Within optB86b-vdW, CoHf2Se6 in P-3m1 is found to have a magnetic moment of 0.00 μB per formula unit.
Y2IrO5 in P212121 was studied in DFT (r2SCAN), where its net moment per formula unit equals 1.00 μB.
Tl2PtS2 in Immm was studied in DFT (r2SCAN), where its net moment per formula unit equals 0.00 μB.
MnNi6Ge in Fm-3m was studied in DFT (r2SCAN), where its total magnetic moment per formula unit equals 6.38 μB.
Within r2SCANh, FeTiO3 in Cc is found to have a net moment of 0.00 μB/formula unit.
chalcopyrite CdSnP2 was studied in HSE06+D3, where its magnetic moment equals 0.00 μB/formula unit.
CdCoO2 in P4/mmm was studied in DFT (LDA) (remark: not the ground state), where its total magnetic moment equals 3.00 μB/formula unit.
Within hybrid DFT (HSE06), PrAgOSe in P4/nmm (remark: 4f moments left out) is found to have a magnetic moment of 0.00 μB/formula unit.
NiGaO3 in R-3 was studied in DFT (r2SCAN) (remark: another spin order may be lower), where its net magnetic moment per f.u. equals 1.0 μB.
Within hybrid DFT (HSE06), Zn3(BO3)2 in R-3c is found to have a total spin moment of 0.00 μB/formula unit.
CoNiZnF6 in P42nm was studied in DFT (r2SCAN) (remark: another spin order may be lower), where its net magnetic moment equals 1.02 μB per formula unit.
Within r2SCAN+U, KNaV2O6 in C2 is found to have a magnetic moment of 0.00 μB per formula unit.
Within DFT (r2SCAN), Rb3VO(CO3)(O2)2 in Cm is found to have a net moment of 0.00 μB/formula unit.
Sr2CuO2IBr in I4mm was studied in r2SCAN+U+rVV10, where its magnetic moment equals 0.00 μB per formula unit.
Within HSE06+D3, Bi2OS2 in P4/nmm is found to have a total moment μ_tot of 0.00 μB per formula unit.
Within DFT (PBE), Zr2MnCo4Al in I41/amd is found to have a magnetic moment per formula unit of 6.2 μB.
Within AM05, YMoO4 in I41/amd (remark: another spin order may be lower) is found to have a magnetic moment of 0.93 μB/formula unit.
Within DFT (r2SCAN), La6IrGe2 in P-62m is found to have a net magnetic moment of 0.00 μB per formula unit.
CuBa2Fe2N3 in C2/c was studied in hybrid DFT (HSE06), where its magnetic moment per formula unit equals 0.00 μB.
Within HSE06+D3, CuB2C8N8 in C2/m is found to have a total spin moment of 1.00 μB/formula unit.
Within hybrid DFT (HSE06), DyMoB4 in Pbam (remark: other calculations of this phase find no net moment) is found to have a total magnetic moment per formula unit of 5.00 μB.
Rb5Ni2Pd3F15 in P4/mmm was studied in r2SCAN+U, where its total spin moment equals 0.00 μB per formula unit.
orthorhombic Bi2Se3 in Pnma was studied in r2SCAN+rVV10, where its magnetic moment equals 0.00 μB per formula unit.
Ba4TiNb3O12 in Im-3m was studied in r2SCAN+U, where its total magnetic moment per formula unit equals 0.00 μB.
Sr2FeIr4Ge3 in P-4m2 was studied in DFT (PBEsol) (remark: another spin order may be lower), where its magnetic moment per formula unit equals 3.20 μB.
PdInSb in Aem2 was studied in DFT (r2SCAN), where its net magnetic moment equals 0.00 μB/formula unit.
Within r2SCAN+U+rVV10, MoC4O4F6 in P-1 is found to have a net magnetic moment of 0.00 μB/formula unit.
HfTi4N6 in Cmcm was studied in DFT (LDA), where its net moment per formula unit equals 0.00 μB.
Within DFT (PBE), Fe3Pt3PdNi5 in Pm (remark: another spin order may be lower) is found to have a total magnetic moment per formula unit of 14.19 μB.
Within hybrid DFT (HSE06), Mn2Fe3Pt2Ni3 in P4mm (remark: not the ground state) is found to have a magnetic moment of 21.43 μB per formula unit.
Within SCAN, Co2AuSn in P4/mmm (remark: another spin order may be lower) is found to have a total moment μ_tot of 2.82 μB per formula unit.
Co4Ta4Si7 in I4/mmm was studied in DFT (PBE), where its magnetic moment equals 0.00 μB per formula unit.